[r2SCAN with HSE06's shift] a-Ge28As29Te23Se20 (remark: a learned potential made the glass): refractive index n at λ = 1550 nm = 3.717
[r2SCAN with HSE06's shift] amorphous Ge40As25S35 (remark: a learned potential made the glass): refractive index n at λ = 1550 nm = 3.589
[r2SCAN with HSE06's shift] a-Ge46Se40S14 (remark: a learned potential made the glass): refractive index n at λ = 1550 nm = 3.278
[r2SCAN with HSE06's shift] a-Ga11Ge19Se70 (remark: a learned potential made the glass): refractive index n at λ = 1550 nm = 2.528
[r2SCAN with HSE06's shift] a-Ge40Se24S36 (remark: a learned potential made the glass): refractive index n at λ = 1550 nm = 2.601
[r2SCAN with HSE06's shift] a-In14Ge25As20Se41 (remark: a learned potential made the glass): refractive index n at λ = 1550 nm = 3.769
[r2SCAN with HSE06's shift] a-Ge13As15Se72 (remark: a learned potential made the glass): refractive index n at λ = 1550 nm = 2.556
[r2SCAN with HSE06's shift] amorphous Ge43Si17Se40 (remark: a learned potential made the glass): refractive index n at λ = 1550 nm = 3.626
[r2SCAN with HSE06's shift] a-In9Ge10As29Se52 (remark: a learned potential made the glass): refractive index n at λ = 1550 nm = 2.894